Calculated properties

hexagonal BN(0001) grown on rhombohedral Sb2Te2Se(0001) by r2SCAN+rVV10 with HSE06 band edges -> valence band offset of BN with respect to Sb2Te2Se -1.71 eV, conduction band offset of BN with respect to Sb2Te2Se 3.60 eV
cubic CdTe(110) grown on β-ZrMo2O8(001) by r2SCAN+rVV10 with HSE06 band edges -> valence band offset of CdTe with respect to ZrMo2O8 3.03 eV, conduction band offset of CdTe with respect to ZrMo2O8 -0.00812 eV
loellingite FeAs2(101) grown on cubic Si(100) by r2SCAN+rVV10 with HSE06 band edges -> valence band offset of FeAs2 with respect to Si -0.282 eV, conduction band offset of FeAs2 with respect to Si -0.0739 eV
Imma Ca3GeO(121) on P31c Si3N4(10-10) by r2SCAN+rVV10 with HSE06 band edges -> valence band offset of Ca3GeO with respect to Si3N4 2.65 eV, conduction band offset of Ca3GeO with respect to Si3N4 -2.89 eV
cubic Ag2O(110) grown on tetragonal SnO2(100) by r2SCAN+rVV10 with HSE06 band edges -> valence band offset of Ag2O with respect to SnO2 2.06 eV, conduction band offset of Ag2O with respect to SnO2 0.235 eV
orthorhombic Pb2OClF(010) grown on tetragonal InGaAs2(001) [zincblende (100)] by r2SCAN+rVV10 with HSE06 band edges -> valence band offset of Pb2OClF with respect to InGaAs2 -2.64 eV, conduction band offset of Pb2OClF with respect to InGaAs2 0.14 eV
I4mm Pb2ZrTiO6(100) [perovskite (110)] on I-42d CuInSe2(110) by r2SCAN+rVV10 with HSE06 band edges -> valence band offset of Pb2ZrTiO6 with respect to CuInSe2 -2.01 eV
tetragonal CuGaSe2(110) grown on cubic AlAs(110) by r2SCAN+rVV10 -> valence band offset of CuGaSe2 with respect to AlAs 0.51 eV
cubic ZnS(100) grown on monoclinic BiO2(100) by r2SCAN+rVV10 with HSE06 band edges -> valence band offset of ZnS with respect to BiO2 1.49 eV, conduction band offset of ZnS with respect to BiO2 2.59 eV
cubic BeS(110) grown on orthorhombic K2PtS2(011) by r2SCAN+rVV10 with HSE06 band edges -> valence band offset of BeS with respect to K2PtS2 -2.75 eV, conduction band offset of BeS with respect to K2PtS2 -1.08 eV
orthorhombic antiperovskite Sr3SiO(100) grown on spinel ZnAl2S4(110) by r2SCAN+rVV10 with HSE06 band edges -> valence band offset of Sr3SiO with respect to ZnAl2S4 3.35 eV, conduction band offset of Sr3SiO with respect to ZnAl2S4 0.62 eV
orthorhombic Sr2Ta2O7(010) grown on tetragonal CuInSe2(110) by r2SCAN+rVV10 with HSE06 band edges -> valence band offset of Sr2Ta2O7 with respect to CuInSe2 -3.28 eV, conduction band offset of Sr2Ta2O7 with respect to CuInSe2 0.33 eV